DFT results

Within r2SCAN+rVV10, Ca4Bi2Te (space group No. 122) is found to have a root-mean-square displacement of calcium along the c axis at 298 K of 0.116 Å, a root mean square atomic displacement (Ca, ⊥ c, 298 K) of 0.113 Å, a root-mean-square displacement of bismuth along the c axis at 298 K of 0.099 Å, a root mean square atomic displacement (Bi, ⊥ c, 298 K) of 0.099 Å, a root-mean-square displacement of tellurium along the c axis at 298 K of 0.116 Å and a root mean square atomic displacement (Te, ⊥ c, 298 K) of 0.103 Å.